Computed values

Task: estimate the r²SCAN+rVV10 result for orthorhombic Co1 Mn1 Se3 (Pmn2$_{1}$).
Answer: average volume per atom 18.2 A^3/atom